r2SCAN+rVV10 shifted to the HSE06 gap gives NH4In(C2O4)2·2H2O in P6_222 a photon energy at which the direct absorption coefficient reaches 1 μm⁻¹ of 5.81 eV, a calculated absorption onset energy minus bandgap of 0.47 eV, a photon energy at which the direct absorption coefficient reaches 10 μm⁻¹ of 6.20 eV, a direct optical absorption coefficient α at λ = 589 nm of 0.00 per μm and an ideal solar cell efficiency η (thickness L = 0.5 μm, direct absorption) of 0.0 %.